Calculated properties

PBEsol+DMFT gives Sn2NbSe4Te2 in #156 a Sommerfeld constant of 7.704 mJ/(mol K²). PBEsol+DMFT predicts that NiVBaSb2 in #119 has a Sommerfeld constant of 64.55 mJ/(mol K²). PBEsol+DMFT predicts that a free-standing 2D crystal of Pt2SnVSe8 in #12 (2 layers) has a Sommerfeld constant of 54.73 mJ/(mol K²). PBEsol+DMFT gives HfCo2Cu in P4/mmm a Sommerfeld constant of 30.528 mJ/(mol K²).